First-principles data

TiNbMo [P-3m1]
functional: DFT-r2SCAN
cell volume V: 99.96 Å³
number of formula units Z: 2

GaKTe2 [I4/mcm]
functional: DFT-r2SCAN
cell volume V (16 atoms): 521.8 Å³

ordered Hf0.5Zr0.5I4 [P2]
functional: PET-MAD-S 1.6+D3(BJ) (machine-learned potential)
cell volume V: 401.4 Å³
number of atoms in the cell: 10

KRb3Se2 [P-4m2]
functional: PBE0-1/3
cell volume V: 252.1 Å³
number of formula units Z: 1

MnP-type PtGe [Pnma]
functional: DFT-PBE
cell volume V: 135.6 Å³
number of formula units Z: 4

Sc2Br2Cl [C2/m]
functional: r2SCAN+rVV10
cell volume V (20 atoms): 533.6 Å³
volume per atom: 26.68 Å³

Bi12Ir4Sr [Im-3]
functional: r2SCAN+rVV10
cell volume V: 932.3 Å³
number of atoms in the cell: 34

Al3PSb2 [P3m1]
functional: OFR2
cell volume V: 156.3 Å³
number of atoms in the cell: 6

Fe4YB [P6/mmm]
functional: DFT-r2SCAN
cell volume V: 157.4 Å³
number of formula units Z: 2

Au3Pd [Imm2]
functional: DFT-PBEsol
cell volume V: 261.7 Å³
number of formula units Z: 4
volume per atom: 16.35 Å³

aluminium (Al) [Fm-3m]
functional: DFT-PBE
cell volume V (4 atoms): 65.96 Å³
volume per atom: 16.49 Å³

Ga6NP4As [P3m1]
functional: GFN1-xTB (tight binding)
cell volume V (12 atoms): 254.7 Å³